Calculated properties

DFT (PBEsol) predicts that NaF₂H (space group P6₃/mmc, no. 194) (remark: without LO-TO splitting) has a top zone-centre optical mode of 2256 cm-1. In experiments on NaF2H (R-3m), the highest zone-centre phonon is 1500 cm⁻¹ (A2u, HF2 asymmetric stretch, broad band, vibrational and neutron spectroscopy).
r2SCAN meta-GGA gives ScInS₂ (space group P6₃/mmc, no. 194) (under biaxial strain of -4.5% in the (0001) plane) (remark: without LO-TO splitting) a top zone-centre optical mode of 404 cm-1.
r2SCAN meta-GGA gives HfAg₂Au (space group I4/mmm, no. 139) (remark: without LO-TO splitting) a top zone-centre optical mode of 164 cm-1.
DFT (PBEsol) gives Sr₂RuHgO₆ (space group C2/m, no. 12) (in the unit cell of Sr₂RuZnO₆) (remark: without LO-TO splitting) a top zone-centre optical mode of 753 cm-1.
r2SCAN+U predicts that Sr₆BiFe(BO₃)₆ (space group R3̄, no. 148) (remark: without LO-TO splitting) has a top zone-centre optical mode of 1322 cm-1.
HSE06 hybrid DFT predicts that Zn3SnTe4 (space group I-42m) (remark: without LO-TO splitting) has a top zone-centre optical mode of 174 cm-1.
PET-OMat-S (machine-learned potential) gives ZrVAg (space group P4/nmm, no. 129) (remark: without LO-TO splitting) a top zone-centre optical mode of 254 cm-1.
r2SCAN meta-GGA predicts that MgLa₂SiO₆ (space group I4/m, no. 87) (under biaxial strain of +1.2% in the (001) plane) (remark: without LO-TO splitting) has a top zone-centre optical mode of 764 cm-1.